cubic CaTiO3 (Pm-3m); MACE-MPA-0 (machine-learned potential); energy per atom referenced to the Pnma structure: 66.09 meV per atom